compound, space group, functional, remark, result
RhVO4, Pnc2, SCAN, -, bulk modulus K 221 GPa
YZr5, P-62m, DFT (r2SCAN), -, real part of the dielectric function at 633 nm -1.5; imaginary part of the dielectric function at 633 nm 32
C12H14Cl2N6O4, P-1, r2SCAN with spin–orbit coupling, -, spin splitting ΔEVB 0.00 meV; k-linear spin-splitting coefficient of the valence band 0.00 eV Å; conduction-band spin splitting Δc 0.00 meV; CB spin-splitting coefficient α 0.00 eV Å
Ca3Ce2PuN6, C2/m, DFT (r2SCAN), -, formation energy -1.5 eV/atom
Zr2S3Te, P3m1, rVV10, -, cell volume per atom 25 A^3/atom
NaMnBi, P4/nmm, DFT (r2SCAN), -, asymptotic Curie temperature -1600 K; minimum spin-wave velocity 8.9 km/s
B2 TaMo, -, DFT (r2SCAN), -, theoretical energy band gap 0.0 eV
CsIn3F6(331) surface, Fm-3m, r2SCAN+rVV10, -, surface energy σ 0.1 J m-2
Yb2PdPtSb2, P-4m2, SevenNet-l3i5 (machine-learned potential), -, cell volume per atom 24 A^3/atom
Sr2InGaSe5, Cmc2_1, r2SCAN+rVV10 shifted to the HSE06 gap, -, theoretical absorption threshold measured from the band-gap energy 0.20 eV; absorption threshold for vertical transitions at α = 10 μm⁻¹ 2.92 eV; 589 nm absorption coefficient due to k-conserving transitions 0.28 per μm; ideal PCE at 0.5 μm absorber thickness (direct transitions only) 17.3 %
Y6Ge2Te3S, C2/m, r2SCAN+rVV10, -, R(450 nm) 31 %; R(550 nm) 33 %; R(633 nm) 37 %; R(650 nm) 37 %
stannite Ag2ZnSnS4(103) with a hexagonal SrAg5(0001) overlayer, -, r2SCAN+rVV10, this method failed a lab check: work of separation, ideal work of separation 1.46 J m-2